Calculated properties

| Compound | Functional | Volume of the unit cell (34 atoms) [Å³] |
|---|---|---|
| layered perovskite La<sub>2</sub>Li<sub>2</sub>O<sub>10</sub>Ti<sub>3</sub> | PET-OMAD-S+D3(BJ) (machine-learned potential) | 376.0 |